{"formula": "orthorhombic PdCs₃O₂", "sg": "Pnnm, orthorhombic", "xc": "r2SCAN+rVV10", "energy separation to the next valence band of the same spin [eV]": 0.00}
{"formula": "monoclinic PaPb₃Li₂S₆", "sg": "C2/m, monoclinic", "xc": "r2SCAN meta-GGA", "energy separation to the next valence band of the same spin [eV]": 1.43, "energy distance to the opposite-spin VBM [eV]": 1.34}
{"formula": "trigonal RuPdF₆", "sg": "P-31c, trigonal", "xc": "r2SCAN meta-GGA", "energy separation to the next valence band of the same spin [eV]": 0.01}
{"formula": "rhombohedral AlIn₂FeO₆", "sg": "R3, rhombohedral", "xc": "r2SCAN+U", "energy separation to the next valence band of the same spin [eV]": 0.04}
{"formula": "orthorhombic TaMnO₅", "sg": "Pnma, orthorhombic", "xc": "r2SCAN+U", "energy separation to the next valence band of the same spin [eV]": 0.00}
{"formula": "monoclinic LiGdC₂N₄", "sg": "P2₁/m, monoclinic", "xc": "r2SCAN meta-GGA", "energy separation to the next valence band of the same spin [eV]": 0.17}
{"formula": "monoclinic Cr₃Tl₂NaF₁₂", "sg": "C2/m, monoclinic", "xc": "r2SCAN+U", "energy separation to the next valence band of the same spin [eV]": 0.00}
{"formula": "NaTlReBr6", "sg": "P-31c", "xc": "r2SCAN+rVV10", "energy separation to the next valence band of the same spin [eV]": 0.00}
{"formula": "orthorhombic NpZnO₄", "sg": "Cmmm, orthorhombic", "xc": "r2SCAN meta-GGA", "energy separation to the next valence band of the same spin [eV]": 0.54}
{"formula": "orthorhombic TiLiK₂P₂", "sg": "Ibam, orthorhombic", "xc": "r2SCAN meta-GGA", "energy separation to the next valence band of the same spin [eV]": 0.00}
{"formula": "Cs2Ag2USe4", "sg": "C2/m", "xc": "r2SCAN+rVV10", "energy separation to the next valence band of the same spin [eV]": 0.31}
{"formula": "rhombohedral MnCu₃Li₃O₈", "sg": "R-3m, rhombohedral", "xc": "r2SCAN meta-GGA", "energy separation to the next valence band of the same spin [eV]": 0.01}